1. FeVMoO7 (P-1): harmonic phonons in HSE06 (as a correction to r2SCAN's, with PBEsol+U's Born charges) V phonon band center from HSE06 427 1/cm